Calculated properties

With DFT-r2SCAN, we obtain for CuTaB4 (P6/mmm) a total magnetic moment of 0.00 μB per formula unit.
Calculations on Pd5Br2Cl8 (C2/m) with r²SCAN+rVV10 yield a net magnetic moment of 0.00 μB per formula unit.